First-principles data

Compound	Space group	System	Functional	900 K Seebeck coefficient when doped to 1e+18 carriers per cubic centimeter [μV/K]	900 K Seebeck coefficient when doped to 1e+19 carriers per cubic centimeter [μV/K]	900 K Seebeck coefficient when doped to 1e+20 carriers per cubic centimeter [μV/K]	900 K Seebeck coefficient when doped to 1e+21 carriers per cubic centimeter [μV/K]
monoclinic InTaP₂O₈	C2/m	conduction electrons	r²SCAN+SOC	-748	-550	-352	-158